Crystal	Space group	Case	Method	Remark	Result	experiment
Sc3CP	No. 63	-	PBEsol	-	formation energy per atom -0.98 eV atom⁻¹	-
C13H10N4O5	C2	at 0.5 GPa	r2SCAN+D3(BJ)-ATM	doubtful	me* 3.58 m_e	-
SnTaF7	No. 11	-	r2SCAN	-	conduction-band effective mass at 11° from the c axis 5.8 m_e; effective electron mass in the b direction 7.3 m_e; CB effective mass me* at 11° from the a* direction 13 m_e	-
SrCuInS3	No. 11	substitutional nitrogen impurity at the sulfur site, Wyckoff site 2e at 0.56, 0.25, 0.84, growth conditions giving the lowest defect formation energy	r2SCAN with HSE06 band edges	further charges may be stable	defect formation energy at mid-gap 2.53 eV	-
NaLi2RuH5	No. 71	-	r2SCAN	-	EFG Vzz (Na) 1.99 ×10²¹ V/m²; sodium electric field gradient (EFG) asymmetry parameter 0.41; size of the Na NMR quadrupolar coupling CQ 4.99 MHz; frequency of the uppermost Na NQR line 2.57 MHz; EFG Vzz (Li) 0.075 ×10²¹ V/m²; lithium electric field gradient (EFG) asymmetry parameter 0.24	-
ZnTiO3	Cmc21	-1.5% uniaxial strain along [010]	r2SCAN	-	volume per atom 10.5 Å³ per atom	-
La2PtCu	No. 11	-	r2SCAN	-	ωp 3.99 eV; √⟨v_F²⟩ 3.99 ×10⁵ m/s; interconnect figure of merit ρλ 13.6 ×10⁻¹⁶ Ω m²; minimum plasma energy ħω_p 3.65 eV; Drude plasma energy (maximum over directions) 4.48 eV; resistivity scaling figure of merit ρλ for the best axis 10.9 ×10⁻¹⁶ Ω m²	-
Hf2RhPt9	No. 123	-	r2SCAN	-	Hf 5d contribution to N(EF) in states per eV per Hf atom 0.21; Rh 4d contribution to N(EF) in states per eV per Rh atom 2.00; Pt 5d contribution to N(EF) in states per eV per Pt atom 0.59	-
AgIO3	Pca21	-	HSE06	-	computed smallest direct gap 4.11 eV	band gap = 3.4 eV (approximate value)
ordered CuIn0.75Al0.25Se2	No. 1	-	HSE06 + SOC	-	Seebeck coefficient S of the undoped material at 600 K -622 μV/K; Seebeck coefficient S of the undoped material at 900 K -414 μV/K	-
kesterite Ag2ZnGeS4	-	-	r2SCAN+rVV10	-	bulk modulus K 69 GPa	-
Cs2Se2Cl	No. 12	-	r2SCAN+rVV10	-	real relative permittivity (n² − k²) at 633 nm 1.6; imaginary part of the dielectric constant at a wavelength of 633 nm 2.6	-
Ge5Si11	P1	-	r2SCAN	-	largest linear electro-optic coefficient 0.05 pm/V; (n³r)_max 2.03 pm/V; highest n³r normalized by the relative permittivity in the field direction 0.16 pm/V	-
CaMg2Ni9	No. 166	-	r2SCAN	-	EFG Vzz (Ca) 2.08 ×10²¹ V/m²; calcium electric field gradient (EFG) asymmetry parameter 0.00; size of the Ca NMR quadrupolar coupling CQ 2.05 MHz; frequency of the uppermost Ca NQR line 0.440 MHz; EFG Vzz (Mg) 0.19 ×10²¹ V/m²; magnesium electric field gradient (EFG) asymmetry parameter 0.00	-
BaCa3(CO3)4	R32	-	r2SCAN	-	average electronic contribution to the dielectric constant 2.61	-
Fe6Ni5Cu	No. 65	-	r2SCAN	-	formation energy per atom -0.07 eV atom⁻¹	-
NbMnSn4	No. 180	-	r2SCAN	-	EFG Vzz (Nb) -4.82 ×10²¹ V/m²; niobium electric field gradient (EFG) asymmetry parameter 0.63; size of the Nb NMR quadrupolar coupling CQ 37.3 MHz; frequency of the uppermost Nb NQR line 6.02 MHz; EFG Vzz (Mn) -6.46 ×10²¹ V/m²; manganese electric field gradient (EFG) asymmetry parameter 0.09	-
half-Heusler YPdBi	F-43m	(110) surface, ending in YPdBi over YPdBi, from the bulk band edges	r2SCAN	-	E_vac − E_CBM 3.37 eV	-
Ag3BiCd2O6	C2/m	Bi on Cd's site, in equilibrium with the phases into which the crystal would decompose	r2SCAN with HSE06 band edges	further charges may be stable; Its formation energy is below zero at every Fermi level, so either the crystal takes up this defect in bulk, or a competing phase that would limit it isn't listed	defect formation energy at mid-gap -0.49 eV	-
K3Mg2PdF9	No. 164	-	r2SCAN	-	in-plane (ab) electron effective mass 8.3 m_e	-
SrNi6Ge4	No. 187	-	r2SCAN	-	CIELAB lightness L* 77; CIELAB a* 2; b* (CIELAB color) 9; CIELAB chroma C* 9	-
KP15	P-1	-	r2SCAN+rVV10 shifted to the HSE06 gap	-	refractive index at 589 nm for light polarized at 48° to a 2.91; refractive index (589 nm, 34° from c) 3.07; refractive index at 589 nm in a direction 44° from the b axis 3.49	-
LaGa2AlSb4	No. 12	in the InGa2AlSb4 lattice	HSE06	-	computed VBM–CBM gap 0.00 eV	-
Rh5Zn2SnB2	P4/mbm	-	r2SCAN	-	ωp 2.74 eV; √⟨v_F²⟩ 4.00 ×10⁵ m/s; interconnect figure of merit ρλ 30.5 ×10⁻¹⁶ Ω m²; minimum plasma energy ħω_p 2.34 eV; Drude plasma energy (maximum over directions) 3.41 eV; resistivity scaling figure of merit ρλ for the best axis 21.3 ×10⁻¹⁶ Ω m²	-
BaFe2Nb4O14	P-1	-	r2SCAN+U	-	E_hull 147 meV per atom; calculated density 3.95 g cm⁻³	-
Sr16Ge7O28(CO4)	No. 1	-	r2SCANh	-	volume per atom 14.5 Å³ per atom	-
AuGaTe2	No. 1	substitutional silicon impurity at the gallium site (next to 1 Au and 4 Te), 1 of 8 replaced	optB88-vdW	doubtful: it includes the strain energy of another functional's geometry	energy of substitution 1.29 eV	-
Co(SO4)2	No. 1	-	r2SCAN+U	-	fully spin-polarised energy range at the top of the valence band 0.05 eV; width of the fully spin-polarized energy window above the CBM 0.82 eV	-
P63/mmc GaS(0001) on P63mc ZnO(10-10)	-	-	r2SCAN+rVV10 with HSE06 band edges	-	valence band lineup (GaS measured from ZnO) 0.667 eV; conduction band lineup (GaS measured from ZnO) 0.423 eV	-
orthorhombic dibarium silicate	-	oxygen self-interstitial	HSE06	further charges may be stable	charge-state transition level (0/+) referenced to the VBM 0.96 eV; charge-state transition level (0/+) under the CBM 5.46 eV; charge-state transition level (2−/0) referenced to the VBM 3.00 eV; charge-state transition level (2−/0) under the CBM 3.42 eV	-
Mn3Fe2Ni2	No. 44	pressurized to 20 GPa	HSE06	-	computed VBM–CBM gap 0.00 eV	-
Pu2TiF8	No. 12	-	r2SCAN+U	-	a-axis hole effective mass 9.7 m_e; hole eff. mass (b direction) 50 m_e	-